First-principles data

compound; space group; system; method; remark; result
L12 Ni3Fe; Pm-3m, #221; substitutional Rh on the Fe site, 1/8 substitution; PBEsol+DMFT; -; "largest long-lived d-shell local moment in the paramagnetic state 2.610 μ_B; maximum instantaneous local moment of a d shell 2.802 μ_B"
CrPd3Cu3; -; thin film exposing the (0001) face, thickness t ≈ 11 Å (ordered-cell indices); PBEsol+DMFT; not the ground state; "largest long-lived d-shell local moment in the paramagnetic state 4.417 μ_B; maximum instantaneous local moment of a d shell 4.489 μ_B"
YMoB4; P6/mmm, #191; -; PBEsol+DMFT; -; "largest long-lived d-shell local moment in the paramagnetic state 0.079 μ_B; maximum instantaneous local moment of a d shell 1.738 μ_B; m*/m_band 1.065"